Computed values

Calculations on Ta2Ti2GeSi (P4mm) with PBEsol+DMFT yield an electronic heat capacity coefficient of 9.102 mJ/(mol K²). With r²SCAN, we obtain for Sc2InIrO8 (scandium indium iridium oxide) (Cmmm, #65) an energy above hull (E_hull) of 93 meV/atom, an atomisation energy per atom of 5.50 eV atom⁻¹, a total density of states (TDOS) at EF of 0.16 per eV per atom, an unrenormalised electronic heat capacity coefficient of 4.6 mJ/(mol K²), a crystal density of 6.02 g/cm3 and a formation energy per atom including spin-orbit coupling of -2.148 eV atom⁻¹. With r2SCAN, harmonic, we obtain for CaCN2 (R-3m, #166) an upper bound over lower bound of the lowest forbidden phonon frequency range (DFT-r2SCAN, 1 if there is none) of 1.65, a zero-point energy EZP from r2SCAN phonons of 102.2 meV/atom and a DFT (r2SCAN) vibrational entropy at T = 298 K of 70.8 J/(mol K). Experimentally, CaCN2 (R-3m) has a standard entropy of 81.6 J/(mol K) (F5_1, 298 K). With r²SCAN, we obtain for BeCu2SiSe4 (I-42m, #121) a phonon entropy at 50 K of 28.0 J/(mol K), a phonon entropy at 100 K of 84.0 J/(mol K), a phonon entropy at 200 K of 179.2 J/(mol K), a phonon entropy at 298 K of 247.2 J/(mol K), a phonon entropy at 600 K of 379.2 J/(mol K) and a phonon entropy at 1000 K of 479.2 J/(mol K). Calculations on zircon-type VLuO4 (I4_1/amd, #141) with r²SCAN yield a linear CTE α_avg (300 K) of 3.954 10⁻⁶/K, an overall Grueneisen parameter (T = 300 K) of 0.747, a heat capacity at constant pressure (300 K) of 111.06 J/(mol K) and a standard entropy at 298.15 K of 119.04 J/(mol K). Experimentally, VLuO4 (I41/amd) has a linear thermal expansion coefficient of 6.34 10⁻⁶/K (zircon, 298 to 1273 K, average over axes, high-temperature XRD). Calculations on HfMn2Ga4 intermetallic (I4/mmm, #139) with r²SCAN yield an energy above hull (E_hull) of 55 meV/atom, an atomisation energy per atom of 3.75 eV atom⁻¹, a total density of states (TDOS) at EF of 0.37 per eV per atom, an unrenormalised electronic heat capacity coefficient of 6.02 mJ/(mol K²), a crystal density of 8.79 g/cm3 and a formation energy per atom including spin-orbit coupling of -0.294 eV atom⁻¹. Calculations on Ni3Sn-type Al3La (P6_3/mmc, #194) with r²SCAN yield a constant-volume heat capacity at 50 K of 19.2 J/(mol K), a constant-volume heat capacity at 100 K of 53.2 J/(mol K), a constant-volume heat capacity at 200 K of 82.8 J/(mol K), a constant-volume heat capacity at 298 K of 91.6 J/(mol K), a constant-volume heat capacity at 600 K of 97.6 J/(mol K) and a constant-volume heat capacity at 1000 K of 98.8 J/(mol K). With r2SCAN+rVV10, we obtain for SbSe2 (C2/m, #12) a constant-volume heat capacity at 50 K of 35.1 J/(mol K), a constant-volume heat capacity at 100 K of 57.3 J/(mol K), a constant-volume heat capacity at 200 K of 69.3 J/(mol K), a constant-volume heat capacity at 298 K of 72.3 J/(mol K), a constant-volume heat capacity at 600 K of 74.1 J/(mol K) and a constant-volume heat capacity at 1000 K of 74.7 J/(mol K). With PBEsol+DMFT, we obtain for a (110)-oriented film of Cs2Rh2NiS4 (cesium rhodium nickel sulfide) (thickness t ≈ 8 Å (ordered-cell indices), O substitution at the outermost S sites) an electronic heat capacity coefficient of 24.795 mJ/(mol K²). Calculations on K6ZnBi5 intermetallic (Pmmn, #59) with r2SCAN+rVV10 yield an energy above hull (E_hull) of 0.0 meV/atom, an atomisation energy per atom of 2.13 eV atom⁻¹, a total density of states (TDOS) at EF of 0.21 per eV per atom, an unrenormalised electronic heat capacity coefficient of 6.0 mJ/(mol K²), a crystal density of 4.67 g/cm3 and a formation energy per atom including spin-orbit coupling of -0.477 eV atom⁻¹. Calculations on Mg6Rh5Ir intermetallic (Immm, #71) with r²SCAN yield an energy above hull (E_hull) of 16 meV/atom, an atomisation energy per atom of 4.16 eV atom⁻¹, a total density of states (TDOS) at EF of 0.48 per eV per atom, an unrenormalised electronic heat capacity coefficient of 13.7 mJ/(mol K²), a crystal density of 8.00 g/cm3 and a formation energy per atom including spin-orbit coupling of -0.432 eV atom⁻¹. With r2SCAN+rVV10, we obtain for a-Ge46Si15Se34Te5 (remark: a learned potential made the glass) a vibrational entropy at 300 K of 4.33 k_B per atom and an energy of zero-point motion of 32.9 meV/atom. Calculations on Ta2ZrVN4 (tantalum zirconium vanadium nitride) (P4mm, #99) with PBEsol+DMFT (remark: not the ground state) yield an electronic heat capacity coefficient of 17.600 mJ/(mol K²). With PBEsol+DMFT, we obtain for TaNiAgAl intermetallic (F-43m, #216) an electronic heat capacity coefficient of 7.380 mJ/(mol K²). With r²SCAN, we obtain for TiCoSi (Pnma) an energy above hull (E_hull) of 0.0 meV/atom, an atomisation energy per atom of 5.46 eV atom⁻¹, a total density of states (TDOS) at EF of 0.45 per eV per atom, an unrenormalised electronic heat capacity coefficient of 3.15 mJ/(mol K²) and a crystal density of 5.80 g/cm3. Calculations on Zr6P2S (C2/m, #12) with r²SCAN yield an energy above hull (E_hull) of 51 meV/atom, an atomisation energy per atom of 6.05 eV atom⁻¹, a total density of states (TDOS) at EF of 0.71 per eV per atom, an unrenormalised electronic heat capacity coefficient of 14.94 mJ/(mol K²) and a crystal density of 6.09 g/cm3.